Computed values

Crystal & Case & expt. & Functional & Remark & Result \\
\hline
interstitial H at the NiSi(101)/Si(111) interface & 1.95·10¹⁴ at./cm² & - & r2SCAN & an idealized interface; this method failed its lab check & n-type SBH 0.63 eV; Schottky barrier height for holes 0.15 eV \\
Pt in contact with Ge (110) & - & Pt on Ge: Schottky barrier for electrons 0.58 eV (n-type, I-V) & r2SCAN with HSE06 band edges & - & n-type Schottky barrier height 0.622 eV; p-type Schottky barrier height 0.0304 eV \\
rhombohedral Ti$_{5}$Al$_{2}$C$_{3}$ (0001)/antiperovskite Sr$_{3}$BiN (110) & - & - & r2SCAN+rVV10 with HSE06 band edges & this method failed a lab check: a barrier's change between two metals on one substrate & n-type Schottky barrier height 0.57 eV \\
WNi$_{4}$ in contact with Si (110) & - & - & r2SCAN with HSE06 band edges & this method failed its lab check & n-type Schottky barrier height 0.65 eV; p-type Schottky barrier height 0.47 eV \\
interface of NiSi2(111) on Si(111), type B & - & - & HSE06 & an idealized interface; the same calculation in r2SCAN failed its lab check & n-type SBH 0.87 eV; Schottky barrier height for holes 0.28 eV \\
Os in contact with Ge (001) & - & Os on Ge: Schottky barrier for electrons 0.4 eV (300 K, n-type) & r2SCAN with HSE06 band edges & - & n-type Schottky barrier height 0.592 eV; p-type Schottky barrier height 0.0606 eV \\
fcc Cu (111)/rock-salt TmN (100), coincidence cell 2 & - & - & r2SCAN+rVV10 with HSE06 band edges & this method failed a lab check: a barrier's change between two metals on one substrate; 4f levels left out & n-type Schottky barrier height -0.132 eV; p-type Schottky barrier height 1.07 eV \\
C15 LuIr$_{2}$ (110)/orthorhombic CaTiO$_{3}$ (100) & - & - & r2SCAN+rVV10 with HSE06 band edges & this method failed a lab check: a barrier's change between two metals on one substrate & n-type Schottky barrier height 0.33 eV; p-type Schottky barrier height 3.59 eV \\
1L-antimonene on a Ti$_{2}$CCl$_{2}$ electrode & - & - & r2SCAN+rVV10 with HSE06 band edges & this method failed a lab check: a barrier's change between two contacts, against spectra & n-type Schottky barrier height 1.01 eV; p-type Schottky barrier height 0.457 eV \\
hexagonal TaB$_{2}$ (0001)/orthorhombic RuGa$_{2}$ (001) & - & - & r2SCAN+rVV10 with HSE06 band edges & this method failed a lab check: a barrier's change between two metals on one substrate & n-type Schottky barrier height 0.65 eV; p-type Schottky barrier height -0.06 eV \\
Rh(001) on CeO2(110) (fluorite structure) & - & - & r2SCAN+rVV10 with HSE06 band edges & - & n-type Schottky barrier height 1.04 eV \\
Be in contact with InAlAs$_{2}$ (110) & - & - & r2SCAN with HSE06 band edges & this method failed a lab check: a barrier's change between two contacts on one III–V crystal; this method failed a lab check: a barrier's change between two nitrides or other such compounds on Si or Ge & n-type Schottky barrier height 0.25 eV; p-type Schottky barrier height 1.11 eV \\